Holes in ZnTa2O6 in Pbcn was studied in r²SCAN + SOC, where its Seebeck coefficient α for a doping density of 1e+18/cm³ at 300 K equals 651 μV/K, its Seebeck coefficient α for a doping density of 1e+19/cm³ at 300 K equals 453 μV/K, its Seebeck coefficient α for a doping density of 1e+20/cm³ at 300 K equals 260 μV/K and its Seebeck coefficient α for a doping density of 1e+21/cm³ at 300 K equals 107 μV/K.

Sc4PdIn3 in P4/mmm was studied in DFT (r2SCAN), where its resistivity–mean free path product along the worst axis equals 25.6 ×10⁻¹⁶ Ω m².

Within DFT (r2SCAN), trigonal Ta₂Nb₃Mo₄ in P3̄m1 is found to have a calculated band-gap energy of 0.00 eV.

Within r²SCAN+U+rVV10 shifted to the HSE06 gap, orthorhombic TiIBr₂ in Amm2 is found to have an index of refraction for a-polarized light (589 nm) of 2.45, a RI at 589 nm (along b) of 2.31 and a c-axis refractive index at 589 nm of 2.21.

cubic NdB₆ (111) on orthorhombic Pd₂B (101) was studied in r²SCAN+rVV10, where its work per unit area to separate the interface into two free surfaces equals 2.29 J m⁻², its shortest interatomic distance across the interface equals 1.76 Å and its contact potential Vc equals -1.06 eV.

Ti2Ag in I4/mmm (-0.5% uniaxial strain along [001]) was studied in HSE12s (remark: without LO-TO splitting), where its ω_max(Γ) equals 315 cm^-1.

Within r²SCAN+rVV10 shifted to the HSE06 gap, monoclinic PdPuCl₆ in C2/m is found to have a calculated onset energy in excess of the band gap Eg of 0.02 eV, a photon energy hν at the 10 per micron onset of direct absorption of 2.16 eV and an ideal solar cell efficiency for a 0.5 μm thick absorber with direct absorption only of 22.4 %.

Within r²SCAN+rVV10, monoclinic C₅H₆O₄Zn in P2/c is found to have a shear modulus of 8.8 GPa, a modulus of elasticity of 23.2 GPa, a Poisson ratio of 0.31, a density ρ of 2.22 g cm⁻³, an incompressibility K of 17.8 GPa and a universal anisotropy factor AU of 3.3.

orthorhombic Zr₆SiTe₂ in Pnma (element: Te) was studied in a learned potential, harmonic, on a structure that the potential relaxed and DFT didn't, where its MLIP-predicted lowest ω_opt(Γ) (< 0 if imaginary) equals 44 cm^-1, its MLIP highest zone-center phonon frequency without the non-analytical correction equals 365 cm^-1, its lowest vibrational wavenumber among modes that double the unit cell (machine-learned force field, negative when imaginary) equals 24 cm^-1, its most negative phonon frequency (MLIP, 0 if no imaginary modes) equals 0 cm^-1, its highest phonon wavenumber calculated with a machine-learning force field equals 366 cm^-1 and its mean phonon frequency ⟨ω⟩ (MLIP) equals 170 cm^-1.

Within optB88-vdW, monoclinic TaWReS₆ in Cm is found to have a me* of 0.94 mₑ.

monoclinic KAuSn in C2/m was studied in DFT (r2SCAN), where its density ρ equals 6.46 g cm⁻³, its signed distance to the hull of all other phases (positive above) equals 20 meV atom⁻¹, its cohesive energy (E_coh) equals 2.87 eV atom⁻¹ and its total density of states (TDOS) at EF equals 0.35 per eV per atom.

orthorhombic C₄H₈Cl₄O₂Te in Cmcm was studied in r²SCAN+rVV10 shifted to the HSE06 gap, where its photon energy hν at the 1 per micron onset of direct absorption equals 3.77 eV, its calculated onset energy in excess of the band gap Eg equals 0.11 eV, its photon energy hν at the 10 per micron onset of direct absorption equals 4.13 eV, its coefficient of direct absorption for 589 nm light equals 0.00 per μm and its ideal solar cell efficiency for a 0.5 μm thick absorber with direct absorption only equals 0.3 %.

tetragonal Y₂AuZn in P4/mmm was studied in DFT (r2SCAN), where its spectral width of the indefinite-permittivity range equals 0.00 eV and its mean imaginary dielectric constant ε₂ due to interband transitions at wavelengths of 800 to 2500 nm equals 33.

cubic CaCe₂O₄ in Fd3̄m was studied in sX-LDA, where its calculated band-gap energy equals 4.43 eV.

Within DFT (r2SCAN), the 4H-SiC (0001̄)–WIr₃ interface is found to have a specific interface energy γi of 0.89 J m⁻².

Within DFT-PBEsol, rhombohedral V₃Mo₂ in R3̄m (at 12 GPa) (remark: without LO-TO splitting) is found to have an ω_max(Γ) of 301 cm^-1.

Within r²SCAN+rVV10, La4RuSeS2 in P2/m is found to have an unscreened free-electron (Drude) plasma energy of 2.69 eV, a smallest eigenvalue of the unscreened plasma frequency tensor of 2.17 eV, a lowest plasmon excitation energy of 11.40 eV, an αs (opaque sample) of 63 %, a T_vis of a 10 nm film of 42 % and a spectral width of the indefinite-permittivity range of 0.00 eV.

trigonal TlSrAcBr₆ in P3̄1c was studied in r²SCAN+rVV10, where its calculated band-gap energy equals 4.38 eV.

Within r²SCAN+rVV10 with HSE06 band edges, arsenic on the indium site (As_In) in tetragonal ordered InAs₀.₅P₀.₅ in P4̄m2 (remark: further charges may be stable) is found to have a zero-phonon line (ZPL) for electron capture at q = +2 of 0.56 eV, a dFC (electron capture, initial charge state +2) of 0.21 eV, an average phonon energy for electron capture in charge state +2 of 28 meV, a HR factor S, lower limit (e⁻ capture, charge state +2) of 7.5, a classical electron capture barrier ΔEb (initial charge +2) of 0.15 eV and a free-to-bound emission peak (radiative electron capture, initial q = +2) of 0.35 eV.

Within DFT (r2SCAN), tetragonal La₂Pt₃ZnAl₄ in P4̄m2 is found to have a shortest Pt–Al bond length of 2.51 Å, a shortest Zn–Al bond length of 2.56 Å and a shortest La–Al bond length of 3.31 Å.

Within HSE06 + SOC, free carriers (electrons) in monoclinic SrGa₄O₇ in C2/c is found to have a Seebeck coefficient α for a doping density of 1e+18/cm³ at 600 K of -457 μV/K, a Seebeck coefficient α for a doping density of 1e+19/cm³ at 600 K of -263 μV/K and a Seebeck coefficient α for a doping density of 1e+20/cm³ at 600 K of -99 μV/K.

Within DFT (r2SCAN), antiperovskite Co₃CuN is found to have an enthalpy of formation of 0.05 eV atom⁻¹.

Within HSE06 + SOC, triclinic CaP₃ in P1̄ is found to have an undoped electrical conductivity over relaxation time along the third principal axis at 300 K of 0.0011 ×10¹⁸ per Ω m s, an undoped electrical conductivity over relaxation time along the third principal axis at 600 K of 0.084 ×10¹⁸ per Ω m s and an undoped electrical conductivity over relaxation time along the third principal axis at 900 K of 0.46 ×10¹⁸ per Ω m s.

orthorhombic Nb₃SiC in Cmcm was studied in DFT (r2SCAN), where its elastic constant C11 equals 365 GPa, its elastic constant C12 equals 176 GPa, its elastic constant C13 equals 152 GPa, its elastic constant C22 equals 311 GPa, its elastic constant C23 equals 157 GPa and its elastic constant C33 equals 442 GPa.

amorphous As21Sb16Se50Te13 was studied in r²SCAN+rVV10 (remark: a learned potential made the glass), where its zero-frequency dielectric constant equals 22.7.

Within r²SCAN+U, trigonal CuCoIrO₆ in P31c is found to have a shortest Co–O bond length of 1.88 Å, a shortest Ir–O bond length of 1.89 Å and a shortest Cu–O bond length of 1.99 Å.

L12 Ni₃Ge in Pm3̄m (-3% biaxial strain in the (111) plane) was studied in DFT (r2SCAN), where its average Fermi velocity equals 1.624 10⁵ m/s, its E_strained − E_unstrained equals 28.93 meV atom⁻¹ and its average in-plane normal stress (+ tensile, − compressive) equals -14.97 GPa.

orthorhombic CsCuZrTe₂S in Cmcm was studied in DFT (r2SCAN), where its r²SCAN bandgap excluding SOC equals 0.08 eV.

Within r²SCAN+rVV10 with HSE06 band edges, a lithium dopant on a strontium site (Li_Sr) in orthorhombic Sr₃AlAs₃ in Cmce (site 8f at 0 0.17 0.15) (remark: further charges may be stable) is found to have an emission FWHM at 300 K for electron capture in charge state 0 of 0.28 eV.

Within r²SCAN+rVV10 with HSE06 band edges, CsCl-type ThTe (111)/antifluorite Li₂O (111) (remark: this method failed a lab check: a barrier's change between two metals on one substrate) is found to have an electron Schottky barrier of 1.86 eV and a hole Schottky barrier of 4.80 eV.

BaAl2Sb2O7 in R32 was studied in DFT (r2SCAN), where its mean Ba on-site force constant equals 73 N/m, its mean Al on-site force constant equals 464 N/m, its mean Sb on-site force constant equals 386 N/m and its mean O on-site force constant equals 249 N/m.

Within r²SCAN+rVV10, rhombohedral RbTl₂AsBr₆ in R3̄ is found to have an energy separation ΔE to the next valence band of 0.17 eV.